Simulation summary

Q: What does r²SCAN+rVV10 give for magnesium tantalate (MgTa2O6) (Pm-3)?
A: The cell volume V is 432.4 Å³ and the number of atoms in the cell is 36.

Q: What does GGA-PBEsol give for CaCuGa2Sn (C2)?
A: The cell volume (10 atoms) is 200.5 Å³ and the volume per atom is 20.05 Å³.